1. rhombohedral Hf2Ta3Pt (space group R-3m, #166), fixed Hf2V3Pt cell: HSE06 calculated band gap 0.00 eV
2. monoclinic BaAsS2 (space group P21/c, #14), conduction electrons: HSE06+SOC Seebeck coefficient at 300 K (doping 1e+18 per cm³) -528 μV/K, Seebeck coefficient at 300 K (doping 1e+19 per cm³) -332 μV/K, Seebeck coefficient at 300 K (doping 1e+20 per cm³) -152 μV/K, Seebeck coefficient at 300 K (doping 1e+21 per cm³) -32 μV/K